Compound; Symmetry; Theory; Magnetic moment per formula unit [μB]
cubic Li-Ir-Al compound LiIrAl2; No. 225; GGA-PBE; 0.00